Simulation summary

At the r2SCAN+rVV10 level, C8H22N2O7 (P2_1) shows a convex hull distance ΔE_hull of 88 meV/atom, a crystal binding energy relative to isolated atoms of 4.24 eV per atom and a crystallographic density Dx of 1.40 g/cm3. Experimentally, YScS3 (orthorhombic, Pna21) has a density of 3.63 g/cm³ (single crystal, X-ray density). At the r2SCAN meta-GGA level, YScS3 (Pnma) shows a convex hull distance ΔE_hull of 59 meV/atom, a crystal binding energy relative to isolated atoms of 5.65 eV per atom and a crystallographic density Dx of 3.71 g/cm3.